Simulation summary

Q: What does BLYP give for Ag2 La1 Na1 P2 (space group P-3m1) (remark: doubtful: it includes the strain energy of another functional's geometry)?
A: The E_form is -0.65 eV/atom.

Task: estimate the r²SCAN+U result for Bi1 Cr1 Mg2 O6 (space group Cmcm).
Answer: E_form -2.20 eV/atom

Task: estimate the GGA-PBEsol result for YAlCO (space group R-3m).
Answer: E_form -1.70 eV/atom

Task: estimate the r²SCAN result for Bi1 Ca2 O6 Sb1 (space group P21/m).
Answer: E_form -2.18 eV/atom